GaAs, doped with 10^19.12 cm⁻³ Zn, grown at 1000 °C with anion share 0.45 / our DFT code (r2SCAN) / log10 of the hole concentration in cm⁻³ 19.12 / log₁₀(compensating charge density/cm⁻³) 13.48 / log₁₀ of the solute saturation concentration in cm⁻³ 20.74 / supersaturation Δμ -0.927 eV
4H-SiC sample with 10^17.5 aluminum impurity atoms per cubic centimeter, grown at an anion share of 1 and a temperature of 2175 °C / our DFT code (r2SCAN) / log10 of the hole concentration in cm⁻³ 17.09 / acceptor ionization energy 0.160 eV / log₁₀(compensating charge density/cm⁻³) 13.62 / supersaturation Δμ -2.21 eV
ZnTe:As (N_As = 10^20 cm⁻³, T_growth = 650 °C, anion share = 0.2) / VASP (PBEsol) / log10 of the hole concentration in cm⁻³ 20.00 / acceptor ionization energy 0.0447 eV / log₁₀(compensating charge density/cm⁻³) 13.98 / supersaturation Δμ -0.0401 eV
GaSb:Zn (N_Zn = 10^20.15 cm⁻³, T_growth = 700 °C, anion share = 0.75) / VASP (PBEsol) / log10 of the hole concentration in cm⁻³ 20.15 / acceptor ionization energy 0.0105 eV / supersaturation Δμ -0.452 eV